First-principles data

| Crystal | Space group | Theory | Remark | Result |
|---|---|---|---|---|
| Cu5Ge | R32, rhombohedral | HSE06 | - | cell volume (hexagonal axes) 223.6 Å³; number of formula units Z 3 |
| Sr2Pb4Te3Se3 | C2/m, monoclinic | MACE-MPA-0 (machine-learned potential) | - | cell volume 807.5 Å³; number of formula units Z 2 |
| NbGe5 | P2_1/c, monoclinic | r2SCAN | - | cell volume 1434 Å³; number of atoms in the cell 72 |
| Y6AgAuZn4 | I4/mmm, tetragonal | OFR2 | - | cell volume (Z = 2) 533.1 Å³ |
| Li2Th2Co15 | R-3m, rhombohedral | r2SCAN | - | cell volume (hexagonal axes) 751.3 Å³; number of formula units Z 3 |
| SnSiGe2 | Cm | WC | - | cell volume 401.3 Å³; number of formula units Z 4; volume per atom 25.08 Å³ |
| In2GaAsPSb | P1, triclinic | PBEsol | - | cell volume 163.1 Å³; number of formula units Z 1; volume per atom 27.19 Å³ |
| NaMnVF6 | P4_2nm, tetragonal | r2SCAN | - | cell volume (18 atoms) 228.1 Å³ |
| Zr2GeO6 | Immm, orthorhombic | SevenNet-l3i5 (machine-learned potential) | - | cell volume (18 atoms) 193.9 Å³; volume per atom 10.77 Å³ |
| Ni3Si2 | P-6m2, hexagonal | PET-OMat-S (machine-learned potential) | - | cell volume (5 atoms) 60.21 Å³ |
| Ag9Cu | P4/m, tetragonal | r2SCAN | - | cell volume (10 atoms) 167.5 Å³ |
| Ruddlesden-Popper Sr2SnO4 | I4/mmm | LAK | - | cell volume 211.6 Å³; number of formula units Z 2 |
| ordered RuGe0.5Si0.5 | P2_1, monoclinic | PBE | - | cell volume (8 atoms) 111.7 Å³ |
| Mg4BiSbAs2O12 | Amm2, orthorhombic | PBEsol | - | cell volume (Z = 2) 521.7 Å³ |
| YScCu2 | Fm-3m, cubic | HSE06 | - | cell volume 310.5 Å³; number of formula units Z 4 |
| Sr2MgIr4Sn3 | P-4m2, tetragonal | r2SCAN | - | cell volume 217.7 Å³; number of atoms in the cell 10; volume per atom 21.77 Å³ |
| Sc4GaGeC2 | P-6m2, hexagonal | r2SCAN | - | cell volume (Z = 1) 135.7 Å³; volume per atom 16.96 Å³ |
| Ba6PtAg | Amm2, orthorhombic | r2SCAN | - | cell volume (Z = 2) 765.3 Å³ |
| Sc3SeP2 | Immm, orthorhombic | r2SCAN | - | cell volume (Z = 2) 231.3 Å³ |
| TaB (tantalum monoboride) | P2_1/m, monoclinic | r2SCAN | - | cell volume 45.03 Å³; number of atoms in the cell 4; volume per atom 11.26 Å³ |
| CaAl2SnO6 | R3, rhombohedral | SevenNet-0 (machine-learned potential) | - | cell volume (hexagonal axes, 30 atoms) 319.8 Å³ |
| Zr6CdGa | Pm-3, cubic | PBEsol | - | cell volume (8 atoms) 165.0 Å³; volume per atom 20.63 Å³ |
| CsHgSb | P-6m2, hexagonal | r2SCAN+rVV10 | - | cell volume (Z = 1) 118.1 Å³ |
| YSi2 (yttrium disilicide) | Cmcm, orthorhombic | MACE-MPA-0 (machine-learned potential) | - | cell volume 237.6 Å³; number of atoms in the cell 12 |
| WS3 (tungsten(VI) sulfide) | P6/mmm, hexagonal | PBE+D3(BJ) | - | cell volume (12 atoms) 329.2 Å³; volume per atom 27.43 Å³ |
| OsS2 | Pnnm | PET-OMAD-S (machine-learned potential) | - | cell volume 91.46 Å³; number of formula units Z 2 |
| Zn2SnSiO6 | R3, rhombohedral | rigid-ion Morse (force field) | - | cell volume (hexagonal axes) 295.9 Å³; number of formula units Z 3 |
| NbW2HfSe8 | Pmm2, orthorhombic | GFN1-xTB (tight binding) | doubtful: it relaxed to a cell whose proportions differ from the given one's by over 8% | cell volume (Z = 1) 239.3 Å³ |
| Pb2BeO3 | P321, trigonal | PBE | - | cell volume 142.7 Å³; number of formula units Z 1 |
| NbRuSi | Ima2, orthorhombic | r2SCAN | - | cell volume (Z = 12) 526.7 Å³ |
| CaNi4B | P6/mmm, hexagonal | PBE | - | cell volume (12 atoms) 149.8 Å³ |
| ordered In0.75Al0.25As0.5P0.5 | Pmm2, orthorhombic | r2SCAN | - | cell volume (8 atoms) 204.6 Å³; volume per atom 25.58 Å³ |